First-principles data

trigonal ZrIn₂F₆ in P3̄m1, (0001)-plane biaxial strain: -2.4% by HSE06+BSE => binding energy of the lowest direct exciton 0.705 eV, energy of the lowest bright exciton 3.511 eV, refractive index at 589 nm with excitons 2.264